Q: What does r²SCAN shifted to the HSE06 gap give for BaNiH6 in R-3m?
A: The refractive index at 589 nm (E ⊥ c) is 2.19 and the index of refraction along c at a wavelength of 589 nm is 2.22.

Q: What does r²SCAN+rVV10 shifted to the HSE06 gap give for Na3Y2USe6 in C2/m, #12?
A: The a-axis refractive index at 589 nm is 2.11, the refractive index nb at 589 nm is 2.12 and the refractive index at 589 nm normal to the ab plane is 2.27.

Task: estimate the r²SCAN+U shifted to the HSE06 gap result for VOF2 in P21/c, #14.
Answer: RI (589 nm, ⊥ bc plane) 1.64, refractive index nb at 589 nm 1.65 and index of refraction along c at a wavelength of 589 nm 2.15

Q: What does r²SCAN+U shifted to the HSE06 gap give for YCoFeO5 in P21/c, #14?
A: The refractive index nb at 589 nm is 2.61, the index of refraction at 3° to the a-axis for a wavelength of 589 nm is 2.78 and the n(589 nm) nearly ⊥ ab is 3.50.